Al (100)/Cu₂CdSnS₄ (001) was studied in r2SCAN+rVV10 with HSE06 band edges (remark: this method failed a lab check: a barrier's change between two metals on one substrate), where its electron barrier equals -0.0782 eV and its hole barrier equals 1.15 eV.

Within r2SCAN, Pd₂CuSn₄ intermetallic (C2/m) is found to have a volume of 20.9 Å³ per atom.

Within r2SCAN, Hf₄O (hafnium oxide) (Cmce) is found to have a resistivity times mean free path along worst axis of 34.2 ×10⁻¹⁶ Ω m².

Within r2SCAN+rVV10, C₁₂H₁₄N₂O₄Zn (P-1) is found to have an electrons per atom (filled shells, C 2p) of 2.7, a band centre from the valence band top (filled shells, C 2p) of -5.37 eV, an electrons per atom (filled shells, O 2p) of 4.7 and a band centre from the valence band top (filled shells, O 2p) of -4.56 eV.

CdK₂P₂O₇ (C2/c) (at T = 300 K) was studied in r2SCAN, where its isochoric heat capacity equals 2.12 MJ/(m³ K).

Within PBEsol+D3(BJ), NaCdI₃ (sodium cadmium iodide) (R-3) ((0001) plane strained biaxially by +1%) is found to have a mean electron mass of 0.26 electron masses.

C4H16CaCl2N8O4 (P21/c) was studied in r2SCAN with spin–orbit coupling, where its valence spin splitting equals 0.00 meV, its valence spin splitting coefficient α equals 0.00 eV Å, its conduction spin splitting equals 0.00 meV and its conduction spin splitting coefficient α equals 0.00 eV Å.

Within HSE06 with spin–orbit coupling, mobile holes (h⁺) in Na₂TeO₄ (sodium tellurate) (Pbcn) (remark: The holes are so heavy that they may hop rather than move in bands, which the calculation assumes) is found to have a Seebeck coefficient at 900 K (doping 1e+18 per cm³) of 822 μV/K, a Seebeck coefficient at 900 K (doping 1e+19 per cm³) of 623 μV/K, a Seebeck coefficient at 900 K (doping 1e+20 per cm³) of 425 μV/K and a Seebeck coefficient at 900 K (doping 1e+21 per cm³) of 227 μV/K.

Sr₂AlIrS₅ (strontium aluminum iridium sulfide) (Pnma) was studied in r2SCAN, where its volume equals 21.9 Å³ per atom.

YTi₃N₅ (yttrium titanium nitride) (Pnna) was studied in r2SCAN, where its volume equals 10.7 Å³ per atom.

RbCaNbS4 (P21/m) was studied in r2SCAN+rVV10 shifted to the HSE06 gap, where its refractive index at long wavelengths equals 2.23, its electronic permittivity equals 4.97, its refractive index at 589 nm equals 2.38, its birefringence at long wavelengths equals 0.091, its birefringence at 589 nm equals 0.118 and its Abbe number equals 10.

Within SevenNet-l3i5 (machine-learned potential), ScAu2Si2 (I4/mmm) is found to have a volume of 18.1 Å³ per atom.

EuGe₂O₅ (C2/c) was studied in r2SCAN, where its resistivity times mean free path along worst axis equals 97.6 ×10⁻¹⁶ Ω m² and its spin polarisation of current equals -63 %.

MgNa₄Ge₂Se₆ (C2) was studied in r2SCAN, where its rms displacement at 298 K (Ge, a) equals 0.095 Å, its rms displacement at 298 K (Ge, b) equals 0.102 Å, its rms displacement at 298 K (Ge, c) equals 0.104 Å, its rms displacement at 298 K (Se, a) equals 0.119 Å, its rms displacement at 298 K (Se, b) equals 0.116 Å and its rms displacement at 298 K (Se, c) equals 0.116 Å.

Sn₆SSeTe₄ (Cm) was studied in r2SCAN, where its energy of formation equals -0.30 eV per atom.

Within r2SCAN shifted to the HSE06 gap, K3ScPu2O9 (P-3m1) is found to have a computed onset above band gap of 0.09 eV, an onset of direct absorption at 10 per μm of 3.39 eV, a direct absorption at 589 nm of 0.00 per μm and an efficiency of an ideal solar cell 0.5 μm thick by direct absorption of 11.6 %.

RbAlSe₂O₇ (R-3m) was studied in r2SCAN, where its electron mass (in the ab plane) equals 0.44 m_e.

Within r2SCAN with spin–orbit coupling, Ac₂TeSe₂ (P-3m1) is found to have a r2SCAN gap with the coupling of 2.23 eV.

ε-iron was studied in PBEsol, where its density of states within about 0.2 eV of the Fermi level equals 1.195 states/eV per atom and its mean Fermi velocity equals 3.771 10⁵ m/s.

Within r2SCAN+D4, TaSe₂ (tantalum diselenide) (P-62c) is found to have a density of 7.97 g/cm³, an energy above competing phases of 16 meV/atom and a states at Fermi level of 0.47 per eV per atom. Experiment gives TaSe2 (2H, P63/mmc) a density of 8.66 g/cm³.

Within r2SCAN, La₄Zn₃Si₅ (lanthanum zinc silicide) (P-6m2) is found to have a nearest neighbours (Si–Si) of 2.42 Å, a nearest neighbours (Zn–Si) of 2.42 Å and a nearest neighbours (La–Si) of 3.21 Å.

Within r2SCAN, KTl2AgF8 (Pmmm) is found to have a hole mass (along b) of 4.2 m_e.

BiSn₄Se₅ (bismuth tin selenide) (I4) was studied in r2SCAN+rVV10, where its resistivity times mean free path along worst axis equals 45.5 ×10⁻¹⁶ Ω m².

Within r2SCAN+rVV10, C₉H₁₃N₅O₆ (P-1) is found to have an energy of formation of -0.34 eV per atom.

AuICl₂ (Pnma) was studied in r2SCAN+rVV10, where its quadrupole coupling size (Cl) equals 54.1 MHz and its highest NQR line (Cl) equals 27.3 MHz.

Zr₂RuSi₂ (zirconium ruthenium silicide) (P4/mbm) was studied in r2SCAN, where its elastic constant (C11) equals 261 GPa, its elastic constant (C12) equals 179 GPa, its elastic constant (C13) equals 116 GPa, its elastic constant (C33) equals 267 GPa, its elastic constant (C44) equals 122 GPa and its elastic constant (C66) equals 125 GPa.

LaVO₃ (lanthanum vanadite) (Imma) was studied in r2SCAN with spin–orbit coupling, where its orbital moments (spins along a, V) equals -0.031 μB and its orbital moments (spins along c, V) equals -0.029 μB.

Within r2SCAN+rVV10, Ho2NBr3 (C2/m) is found to have a nearest neighbours (Ho–N) of 2.21 Å and a nearest neighbours (Ho–Br) of 2.85 Å.

Within r2SCAN, Ba₃NpNb₂O₉ (barium neptunium niobium oxide) (P-3m1) is found to have a sizes of spin moments (with spin-orbit coupling, Np) of 2.41 μB and a sizes of spin moments (with spin-orbit coupling, Nb) of 0.07 μB.

Pb₂AlTaO₆ (lead aluminum tantalum oxide) (Fm-3m) was studied in r2SCAN, where its electronic permittivity by r2SCAN equals 5.87.

Within r2SCAN, BaRh₂SnSb (barium rhodium tin antimonide) (P4/nmm) is found to have a log moment slope with log volume of 1.91 and a hydrostatic bulk modulus of 92.1 GPa.

In on Ge's site next to interstitial O in diamond-cubic Ge (Fd-3m) was studied in HSE06, where its binding energy (positive if they attract) (Fermi level at the valence band's top) equals -0.07 eV, its binding energy (positive if they attract) (Fermi level at mid-gap) equals -0.07 eV, its binding energy (positive if they attract) (Fermi level at the conduction band's bottom) equals -0.07 eV and its binding energy (positive if they attract) (between neutral defects) equals -0.07 eV.